First-principles data

indium aluminum antimonide InAl2Sb3 (C222, orthorhombic) | r²SCAN+rVV10 | static dielectric constant for point-charge screening 12.8